Calculated properties

Compound & Space group & Theory & Fermi-level density of states [per eV per atom] \\
\hline
tetragonal Co2UB2 & I4/mmm & r2SCAN & 0.335 \\
rhombohedral Rh3ScH2 & R3m & r2SCAN & 0.50 \\
hexagonal CuCaSi & P6_3/mmc & r2SCAN & 0.808 \\
tetragonal U2BC2 & I4/mmm & r2SCAN & 0.67 \\
tetragonal Tl2PdNa & P4/mmm & r2SCAN & 0.351 \\